Calculated properties

C10H11NO8Zn in P21 by r2SCAN+rVV10 → density-of-states mass md* for holes 8.1 m₀, valence-band effective DOS at 300 K 5.8e+20 per cm³, energy spacing of the two uppermost valence bands 0.00 eV